Simulation summary

Compound & Symmetry & Case & Functional & Remark & Result & measured \\
\hline
BiCrTeO6 & P-31c & - & r²SCAN+U and HSE06 & - & frequency ω of the strongest infrared-active mode 441 cm⁻¹; I$_{IR}$ of the strongest band 2617 km/mol; summed IR intensity ΣI_IR 8477 km/mol; frequency of the highest polar LO mode 715 cm⁻¹ & - \\
Rb3ClBr2 & P-3m1 & - & DFT (PBEsol) & - & elastic modulus C$_{13}$ 11.80 GPa; elastic modulus C$_{33}$ 20.52 GPa; elastic modulus C$_{44}$ 11.61 GPa; Poisson's ratio (Voigt–Reuss–Hill average) 0.285; longitudinal sound velocity v$_l$ (polycrystalline) 2.741 km/s; polycrystalline shear wave velocity 1.503 km/s & - \\
Mo$_3$Nb$_3$Si$_2$ & R32 & - & DFT (r2SCAN) & - & V/N 15.5 Å³/atom & - \\
InMg$_2$N$_4$Sb & Pmn2$_1$ & - & DFT (r2SCAN) & - & root-mean-square displacement of Mg along one axis at 0 K 0.050 Å; root-mean-square displacement of In along one axis at 0 K 0.034 Å; root-mean-square displacement of Sb along one axis at 0 K 0.030 Å; root-mean-square displacement of N along one axis at 0 K 0.053 Å & - \\
AsNb & I4$_1$md & - & SOGGA11 & - & lowest optical-branch frequency at the BZ center (negative for an imaginary mode) 140.4 cm⁻¹ & - \\
CuIn$_2$SbSe$_2$ & I-4m2 & - & MACE-MPA-0 (machine-learned potential) & - & ΔH$_f$ -0.31 eV/atom & - \\
BeCd$_2$Mg$_2$Te$_5$ & R3m & - & HISS+SOC & - & calculated E$_g$ (direct) 2.305 eV & - \\
C$_{13}$H$_{13}$NOSe & P-1 & - & r²SCAN+rVV10 & - & H–O nearest-neighbor distance 0.99 Å; C–H nearest-neighbor distance 1.08 Å; C–N nearest-neighbor distance 1.35 Å; C–O nearest-neighbor distance 1.35 Å; first-neighbor distance r(C–C) 1.37 Å; C–Se nearest-neighbor distance 1.86 Å & - \\
LaMgPdSn$_2$ & I-4m2 & - & DFT (r2SCAN) & - & ρλ along the worst axis 31.6 ×10⁻¹⁶ Ω m² & - \\
Mo5Ag & C2/m & neutral Mo vacancy (site 2 of 3), 36-atom cell & DFT (r2SCAN) & - & DOS within ~0.4 eV of E$_F$ 0.679 states/eV per atom & - \\
BaCuHf$_2$P$_4$ & Cmcm & - & DFT (r2SCAN) & - & ρλ along the worst axis 61.4 ×10⁻¹⁶ Ω m² & - \\
inverse perovskite InLa$_3$O & - & - & hybrid DFT (HSE06) & - & ΔH$_f$ -1.52 eV/atom & - \\
CuBSeS & Cc & - & DFT (r2SCAN) & - & dE_g/dT due to thermal expansion at 300 K 0.07 meV/K; zero-point lattice expansion (ZPLE) contribution to the band gap ZPR 24 meV; ΔE$_g$(300 K) from thermal expansion (incl. zero-point) 37 meV & - \\
antifluorite Li$_2$O & - & uniaxial strain ∥ [110]: +0.8% & DFT (PBEsol) & - & mass density 2.062 g cm⁻³; average nearest-neighbor distance 1.978 Å; d$_{min}$(O–first shell) 1.978 Å; distance from oxygen to the furthest atom in its first coordination sphere 1.991 Å; average lateral strain -0.150 % & unstrained Li2O (Fm-3m): density 2 g/cm³ (293 K) \\
monolayer BiTeI stacked on monolayer Cu$_2$WS$_4$ & - & - & HSE06 with r²SCAN's spin-orbit shift & - & calculated E$_g$(bottom layer) 2.48 eV & - \\
monoclinic O$_2$Zr & - & strontium–silicon complex (Sr$_{Zr}$–Si$_{Zr}$) & hybrid DFT (HSE06) & the host may rearrange around Si_Zr–Sr_Zr(0); the host may rearrange around Sr_Zr(+2); a level of Si_Zr–Sr_Zr may be missing & E$_{bind}$ (Fermi level at the host's own trapped hole's level, positive = bound) 0.56 eV & - \\
S$_4$Sc$_3$Y & Cmmm & - & DFT (r2SCAN) & - & reflectivity (450 nm) 24 %; reflectivity (550 nm) 67 %; reflectivity (633 nm) 81 %; reflectivity (650 nm) 83 % & - \\
DyGa$_2$Pd & Cmcm & - & DFT (r2SCAN) & - & reflectivity (450 nm) 48 %; reflectivity (550 nm) 52 %; reflectivity (633 nm) 53 %; reflectivity (650 nm) 54 % & - \\
ZrGeTe4 & Cmc21 & - & HSE06 with spin–orbit coupling & - & intrinsic c-axis conductivity per unit relaxation time (σ$_c$/τ) at T = 300 K 9.2e-06 ×10¹⁸ per Ω m s; intrinsic c-axis conductivity per unit relaxation time (σ$_c$/τ) at T = 600 K 0.0098 ×10¹⁸ per Ω m s; intrinsic c-axis conductivity per unit relaxation time (σ$_c$/τ) at T = 900 K 0.12 ×10¹⁸ per Ω m s & - \\
BaLa on amorphous HfSiO4 & - & - & DFT (r2SCAN) & a learned potential made the glass; this method failed a lab check: effective work function on HfO₂ & EWF 3.56 eV & - \\
FrRbSb$_3$ & Fmmm & - & r²SCAN+rVV10 & - & electron band mass 0.57 m_0 & - \\
AsNiZr$_2$ & P2$_1$/m & - & DFT (r2SCAN) & - & G 82 GPa; elastic modulus 208 GPa & - \\
Fe4Ge & I4/m & - & DFT (r2SCAN) & - & G 56 GPa & - \\
UNCl & P4/nmm & (001) surface, ending in Cl over U & DFT (r2SCAN) & - & azimuthally averaged tensile surface stress 1.5 N/m & - \\
CdSeTeZn & I2$_1$2$_1$2$_1$ & - & DFT (r2SCAN) & - & n (E ∥ a) 2.685; refractive index for light polarized along the b axis 2.694; index of refraction for c-polarized light 2.665 & - \\
Ag$_3$Te$_4$Zr & P-43m & - & r²SCAN+rVV10 & - & abs. cross section per particle volume (small sphere in water, 400–700 nm) 4.8 μm²/μm³; abs. cross section per particle volume (small sphere in water, 700–1350 nm) 7.3 μm²/μm³ & - \\
Hf$_3$Se$_9$TeTi$_2$ & P3m1 & - & r²SCAN+D3(BJ) & - & DOS within ~0.4 eV of E$_F$ 0.210 states/eV per atom & - \\
F$_6$InMoZn & P312 & - & r²SCAN+U shifted to the HSE06 gap & - & refractive index extrapolated to infinite wavelength 1.67; ion-clamped dielectric constant 2.79; optical constant n at 589 nm 1.71; static electronic birefringence 0.023; 589 nm birefringence 0.030; Abbe value 20 & - \\
Sc2I2Br & C2/m & - & r²SCAN with spin–orbit coupling & - & r2SCAN E$_g$ w/ SOC 0.60 eV & - \\
Ti3Co4Sn & P4/mmm & - & r²SCAN with spin–orbit coupling & - & magnetocrystalline anisotropy K 0.033 MJ/m³; magnetic anisotropy energy (MAE) 0.0056 meV per magnetic atom; magnetic anisotropy field H$_K$ 0.20 T; magnetic hardness parameter √(K/(μ₀M_s²)) 0.48; theoretical maximum energy product 35 kJ/m³; spin magnetization 0.42 T & - \\
K on InP(001) & - & - & r²SCAN with HSE06 band edges & this method failed a lab check: a barrier's change between two contacts on one III–V crystal; this method failed a lab check: a barrier's change between two nitrides or other such compounds on Si or Ge & n-SBH 0.552 eV; p-SBH 0.785 eV & - \\
Zn8Ge8Sb15P & C2 & - & HSEsol & - & calculated E$_{gap}$ 0.65 eV & - \\